## Ba2PdPt3Sn4 (space group P-4m2)
r²SCAN results
E_above_hull: 1 meV per atom
cohesive energy per atom: 4.67 eV atom⁻¹
electronic DOS g(EF): 0.49 per eV per atom
bare electronic specific heat coefficient γ: 11.6 mJ/(mol K²)
volumetric mass density: 9.85 g/cm3
DFT+SOC formation energy: -0.826 eV atom⁻¹

## RhPd3Si2 (space group #26)
r²SCAN results
E_above_hull: 15 meV per atom
cohesive energy per atom: 5.22 eV atom⁻¹
electronic DOS g(EF): 0.24 per eV per atom
bare electronic specific heat coefficient γ: 3.36 mJ/(mol K²)
volumetric mass density: 9.54 g/cm3

## RbNbSe3 (space group #36)
r2SCAN+rVV10 results
E_above_hull: 5 meV per atom
cohesive energy per atom: 4.27 eV atom⁻¹
electronic DOS g(EF): 0.08 per eV per atom
bare electronic specific heat coefficient γ: 0.90 mJ/(mol K²)
volumetric mass density: 4.87 g/cm3

## Sc3Pd4In4 (space group #71)
r²SCAN results
E_above_hull: 96 meV per atom
cohesive energy per atom: 4.15 eV atom⁻¹
electronic DOS g(EF): 0.43 per eV per atom
bare electronic specific heat coefficient γ: 11.1 mJ/(mol K²)
volumetric mass density: 7.82 g/cm3

## MnGeO (space group P1)
r²SCAN results
E_above_hull: 291 meV per atom
cohesive energy per atom: 4.30 eV atom⁻¹
electronic DOS g(EF): 0.19 per eV per atom
bare electronic specific heat coefficient γ: 1.38 mJ/(mol K²)
volumetric mass density: 5.34 g/cm3

## AgCu8Se6 (space group #148)
r²SCAN results
E_above_hull: 62 meV per atom
cohesive energy per atom: 3.40 eV atom⁻¹
electronic DOS g(EF): 0.64 per eV per atom
bare electronic specific heat coefficient γ: 22.5 mJ/(mol K²)
volumetric mass density: 6.51 g/cm3

## Y8Te4SeS3 (space group R-3m)
r2SCAN+rVV10 results
E_above_hull: 40 meV per atom
cohesive energy per atom: 5.45 eV atom⁻¹
electronic DOS g(EF): 0.31 per eV per atom
bare electronic specific heat coefficient γ: 11.5 mJ/(mol K²)
volumetric mass density: 5.76 g/cm3
DFT+SOC formation energy: -1.904 eV atom⁻¹

## Sc6Sn2Ge (space group P-62m)
r²SCAN results
E_above_hull: 10 meV per atom
cohesive energy per atom: 4.55 eV atom⁻¹
electronic DOS g(EF): 0.40 per eV per atom
bare electronic specific heat coefficient γ: 8.37 mJ/(mol K²)
volumetric mass density: 4.69 g/cm3
DFT+SOC formation energy: -0.712 eV atom⁻¹

## CaNi4Ge2 (space group P42/mnm)
r²SCAN results
E_above_hull: 15 meV per atom
cohesive energy per atom: 4.46 eV atom⁻¹
electronic DOS g(EF): 0.61 per eV per atom
bare electronic specific heat coefficient γ: 10.01 mJ/(mol K²)
volumetric mass density: 7.15 g/cm3

## V4GeC2 (space group #166)
r²SCAN results
E_above_hull: 96 meV per atom
cohesive energy per atom: 5.89 eV atom⁻¹
electronic DOS g(EF): 0.63 per eV per atom
bare electronic specific heat coefficient γ: 10.36 mJ/(mol K²)
volumetric mass density: 6.22 g/cm3

## ScZr2Cu4Si4 (space group #71)
r²SCAN results
E_above_hull: 16 meV per atom
cohesive energy per atom: 5.14 eV atom⁻¹
electronic DOS g(EF): 0.35 per eV per atom
bare electronic specific heat coefficient γ: 8.9 mJ/(mol K²)
volumetric mass density: 6.01 g/cm3

## InSn2Se4 (space group #122)
r2SCAN+rVV10 results
E_above_hull: 71 meV per atom
cohesive energy per atom: 3.38 eV atom⁻¹
electronic DOS g(EF): 0.25 per eV per atom
bare electronic specific heat coefficient γ: 4.13 mJ/(mol K²)
volumetric mass density: 5.67 g/cm3
DFT+SOC formation energy: -0.464 eV atom⁻¹

## Sr5Ni2 (space group #15)
r²SCAN results
E_above_hull: 115 meV per atom
cohesive energy per atom: 2.52 eV atom⁻¹
electronic DOS g(EF): 0.60 per eV per atom
bare electronic specific heat coefficient γ: 9.94 mJ/(mol K²)
volumetric mass density: 3.68 g/cm3

## Ca2Ni4GeP3 (space group #115)
r²SCAN results
E_above_hull: 38 meV per atom
cohesive energy per atom: 4.48 eV atom⁻¹
electronic DOS g(EF): 0.53 per eV per atom
bare electronic specific heat coefficient γ: 12.5 mJ/(mol K²)
volumetric mass density: 5.45 g/cm3

## Li3MnPu2S6 (space group #12)
r²SCAN results
E_above_hull: 14 meV per atom
cohesive energy per atom: 4.34 eV atom⁻¹
electronic DOS g(EF): 0.48 per eV per atom
bare electronic specific heat coefficient γ: 13.6 mJ/(mol K²)
volumetric mass density: 5.28 g/cm3
DFT+SOC formation energy: -1.661 eV atom⁻¹

## Y4ScSe5 (space group #139)
r²SCAN results
E_above_hull: 24 meV per atom
cohesive energy per atom: 5.27 eV atom⁻¹
electronic DOS g(EF): 0.53 per eV per atom
bare electronic specific heat coefficient γ: 12.5 mJ/(mol K²)
volumetric mass density: 5.68 g/cm3

## U3Pd20Si6 (space group Fm-3m)
r²SCAN results
E_above_hull: 0.0 meV per atom
cohesive energy per atom: 5.06 eV atom⁻¹
electronic DOS g(EF): 0.37 per eV per atom
bare electronic specific heat coefficient γ: 25.2 mJ/(mol K²)
volumetric mass density: 10.8 g/cm3

## Ag3BiSe4 (space group #121)
r2SCAN+rVV10 results
E_above_hull: 148 meV per atom
cohesive energy per atom: 2.93 eV atom⁻¹
electronic DOS g(EF): 0.45 per eV per atom
bare electronic specific heat coefficient γ: 8.48 mJ/(mol K²)
volumetric mass density: 6.34 g/cm3
DFT+SOC formation energy: -0.046 eV atom⁻¹

## BaSn4Bi (space group #71)
r²SCAN results
E_above_hull: 75 meV per atom
cohesive energy per atom: 3.19 eV atom⁻¹
electronic DOS g(EF): 0.52 per eV per atom
bare electronic specific heat coefficient γ: 7.38 mJ/(mol K²)
volumetric mass density: 7.12 g/cm3
DFT+SOC formation energy: -0.302 eV atom⁻¹

## Sr2CaAg3 (space group #164)
r²SCAN results
E_above_hull: 63 meV per atom
cohesive energy per atom: 2.61 eV atom⁻¹
electronic DOS g(EF): 0.80 per eV per atom
bare electronic specific heat coefficient γ: 11.34 mJ/(mol K²)
volumetric mass density: 5.30 g/cm3

## La2NiAl6Si4 (space group #166)
r²SCAN results
E_above_hull: 0.0 meV per atom
cohesive energy per atom: 4.54 eV atom⁻¹
electronic DOS g(EF): 0.22 per eV per atom
bare electronic specific heat coefficient γ: 6.9 mJ/(mol K²)
volumetric mass density: 3.88 g/cm3

## TaNb6 (space group #139)
r²SCAN results
E_above_hull: 2 meV per atom
cohesive energy per atom: 6.65 eV atom⁻¹
electronic DOS g(EF): 1.35 per eV per atom
bare electronic specific heat coefficient γ: 22.33 mJ/(mol K²)
volumetric mass density: 9.72 g/cm3
DFT+SOC formation energy: -0.001 eV atom⁻¹

## Mg4SnBi (space group #12)
r²SCAN results
E_above_hull: 89 meV per atom
cohesive energy per atom: 2.24 eV atom⁻¹
electronic DOS g(EF): 0.37 per eV per atom
bare electronic specific heat coefficient γ: 5.22 mJ/(mol K²)
volumetric mass density: 4.30 g/cm3
DFT+SOC formation energy: -0.160 eV atom⁻¹

## Ag5PTe2S4 (space group #38)
r²SCAN results
E_above_hull: 61 meV per atom
cohesive energy per atom: 2.98 eV atom⁻¹
electronic DOS g(EF): 0.05 per eV per atom
bare electronic specific heat coefficient γ: 1.3 mJ/(mol K²)
volumetric mass density: 5.71 g/cm3
DFT+SOC formation energy: -0.139 eV atom⁻¹

## La2Zn3GaAl4 (space group #115)
r²SCAN results
E_above_hull: 12 meV per atom
cohesive energy per atom: 3.45 eV atom⁻¹
electronic DOS g(EF): 0.25 per eV per atom
bare electronic specific heat coefficient γ: 5.8 mJ/(mol K²)
volumetric mass density: 5.42 g/cm3

## KCeVS4 (space group #11)
r2SCAN+rVV10 results
E_above_hull: 78 meV per atom
cohesive energy per atom: 4.85 eV atom⁻¹
electronic DOS g(EF): 0.32 per eV per atom
bare electronic specific heat coefficient γ: 5.18 mJ/(mol K²)
volumetric mass density: 3.37 g/cm3

## PdAu2Bi4 (space group #12)
r2SCAN+rVV10 results
E_above_hull: 14 meV per atom
cohesive energy per atom: 3.27 eV atom⁻¹
electronic DOS g(EF): 0.51 per eV per atom
bare electronic specific heat coefficient γ: 8.40 mJ/(mol K²)
volumetric mass density: 12.35 g/cm3
DFT+SOC formation energy: -0.058 eV atom⁻¹

## VNi6Cu (space group P-6m2)
r²SCAN results
E_above_hull: 67 meV per atom
cohesive energy per atom: 4.61 eV atom⁻¹
electronic DOS g(EF): 0.80 per eV per atom
bare electronic specific heat coefficient γ: 15.04 mJ/(mol K²)
volumetric mass density: 9.00 g/cm3

## ordered CuIn1.5Ga4.5 (space group #71)
r²SCAN results
E_above_hull: 93 meV per atom
cohesive energy per atom: 2.85 eV atom⁻¹
electronic DOS g(EF): 0.34 per eV per atom
bare electronic specific heat coefficient γ: 5.60 mJ/(mol K²)
volumetric mass density: 7.02 g/cm3

## MgPdCuGa (space group #216)
r²SCAN results
E_above_hull: 43 meV per atom
cohesive energy per atom: 3.56 eV atom⁻¹
electronic DOS g(EF): 0.29 per eV per atom
bare electronic specific heat coefficient γ: 2.72 mJ/(mol K²)
volumetric mass density: 7.61 g/cm3

## CaNi4Cu (space group #187)
r²SCAN results
E_above_hull: 0.0 meV per atom
cohesive energy per atom: 4.19 eV atom⁻¹
electronic DOS g(EF): 0.67 per eV per atom
bare electronic specific heat coefficient γ: 9.48 mJ/(mol K²)
volumetric mass density: 6.90 g/cm3

## CaPd5Bi2 (space group #71)
r²SCAN results
E_above_hull: 48 meV per atom
cohesive energy per atom: 3.80 eV atom⁻¹
electronic DOS g(EF): 0.47 per eV per atom
bare electronic specific heat coefficient γ: 8.88 mJ/(mol K²)
volumetric mass density: 10.2 g/cm3
DFT+SOC formation energy: -0.369 eV atom⁻¹